Calculated properties

- Mg6 Pd5 Sn1 (space group Immm, No. 71): r2SCAN meta-GGA real permittivity ε′ at 633 nm -12, dielectric loss factor ε″ at 633 nm wavelength 11
- C5H6N6S4 (space group P-1, No. 2): r²SCAN+rVV10 hull distance 240 meV/atom, cohesive energy of the solid 4.39 eV per atom, crystal density 1.88 g/cm^3
- double perovskite strontium yttrium tantalate: DFT (PBE) electronic dielectric constant 4.35
- Hf1 In9 La2 (space group P4/mmm, No. 123): r2SCAN meta-GGA DOS at EF 0.40 per eV per atom
- Ni1 Pt2 Rh1 (space group I4/mmm, No. 139): r2SCAN meta-GGA electric field gradient (EFG) Vzz at nickel nuclei -1.69 ×10²¹ V/m², asymmetry parameter η of the Ni EFG tensor 0.00, absolute value of eQV_zz/h at the nickel nucleus 6.61 MHz, highest-frequency Ni NQR line 3.31 MHz, electric field gradient (EFG) Vzz at rhodium nuclei -1.76 ×10²¹ V/m², asymmetry parameter η of the Rh EFG tensor 0.00
- matlockite-type strontium chlorofluoride: HSE06 hybrid DFT calculated bandgap 7.34 eV
- P-3m1 Pr2O2Se(0001)/Fd-3m Ge(111) stack: r²SCAN+rVV10 with HSE06 band edges (remark: 4f levels left out) valence band offset Ev(Pr2O2Se) − Ev(Ge) -0.250 eV, conduction band offset Ec(Pr2O2Se) − Ec(Ge) 2.08 eV
- ordered Hf0.5Zr0.5Ni2B2 (space group Cmmm, No. 65), shear strain of +3.6% between the [001] and [010] directions: DFT (PBEsol) (remark: without LO-TO splitting) highest Γ-point phonon frequency 709 1/cm
- La1 P2 Rh2 (space group I4/mmm, No. 139): HSE06 hybrid DFT lowest optical phonon frequency at Γ (imaginary shown as negative) 86.95 1/cm
- BaAuO2 (space group C2/m): r2SCAN meta-GGA hull distance 54 meV/atom, cohesive energy of the solid 4.42 eV per atom, crystal density 8.42 g/cm^3, ΔEf with SOC -1.641 eV per atom
- O4 Se1 Si1 Tb2 (space group Pbcm, No. 57): r2SCAN meta-GGA mean phonon frequency ⟨ω⟩ for Tb atoms 126 1/cm, mean phonon frequency ⟨ω⟩ for Si atoms 589 1/cm, mean phonon frequency ⟨ω⟩ for O atoms 490 1/cm, mean phonon frequency ⟨ω⟩ for Se atoms 138 1/cm
- MgCd4Zn2Te7 (space group Imm2), +2% uniaxial strain along [100]: DFT (PBEsol) mean atomic volume 32.5 Å³ per atom
- Cd3 Ga2 Hg1 Y3 (space group P-62m, No. 189): r2SCAN meta-GGA mean atoms-in-molecules (AIM) charge on Y 1.61 e, mean atoms-in-molecules (AIM) charge on Hg -1.13 e, mean atoms-in-molecules (AIM) charge on Cd -0.35 e, mean atoms-in-molecules (AIM) charge on Ga -1.33 e
- La4 P1 Se2 Sn1 (space group P2/m, No. 10): r²SCAN+rVV10 elastic constant C11 111 GPa, elastic constant C12 35.2 GPa, elastic constant C13 48.7 GPa, elastic constant C22 114 GPa, elastic constant C23 50.4 GPa, elastic constant C33 99.9 GPa
- Co2 Hf2 Sc1 (space group P4/mbm, No. 127): r2SCAN meta-GGA number of electrons in occupied 3d states per Sc atom 1.8, EF-referenced center of mass of the occupied Sc 3d partial DOS -1.65 eV, number of electrons in occupied 5d states per Hf atom 3.2, EF-referenced center of mass of the occupied Hf 5d partial DOS -2.10 eV, number of electrons in occupied 3d states per Co atom 7.9, EF-referenced center of mass of the occupied Co 3d partial DOS -2.02 eV
- tungsten thiotetrachloride (WSCl4) (space group P-1, No. 2), under 2 GPa: PET-MAD-S 1.6+D3(BJ) (machine-learned potential) lowest optical phonon frequency at Γ (imaginary shown as negative) 61.09 1/cm
- hexagonal nickel monosulfide: r2SCAN meta-GGA net magnetic moment μ 0.00 μB per atom
- Al1 Mn1 O8 W2 (space group P-1, No. 2): r²SCAN+U electric field gradient (EFG) Vzz at manganese nuclei 3.71 ×10²¹ V/m², asymmetry parameter η of the Mn EFG tensor 0.22, absolute value of eQV_zz/h at the manganese nucleus 29.6 MHz, highest-frequency Mn NQR line 8.80 MHz, electric field gradient (EFG) Vzz at aluminum nuclei -2.06 ×10²¹ V/m², asymmetry parameter η of the Al EFG tensor 0.79
- a-Ga0.3As0.06Te0.64: r²SCAN+rVV10 (remark: a learned potential made the glass) volumetric mass density 5.38 g/cm^3
- Cu1 Ta1 Ti2 (space group I4/mmm, No. 139): r2SCAN meta-GGA average DOS within approximately ±0.2 eV of the Fermi level 0.780 states/eV per atom
- barium orthogermanate (Ba2GeO4) (space group P2_1/c, No. 14): r2SCAN meta-GGA K0 70 GPa
- iron(II) dithionate (FeS2O6) (space group P-1, No. 2): r²SCAN+U Fe root mean square displacement (1D RMSD) at 298 K 0.102 Å, S root mean square displacement (1D RMSD) at 298 K 0.106 Å, O root mean square displacement (1D RMSD) at 298 K 0.129 Å
- Ca2MnPtSi2O10 (space group P2/c): r2SCAN meta-GGA formation enthalpy -2.51 eV per atom
- Ba1 Ga3 Pd5 (space group Cmcm, No. 63): r2SCAN meta-GGA electric field gradient (EFG) Vzz at barium nuclei 4.64 ×10²¹ V/m², asymmetry parameter η of the Ba EFG tensor 0.13, absolute value of eQV_zz/h at the barium nucleus 26.5 MHz, highest-frequency Ba NQR line 13.3 MHz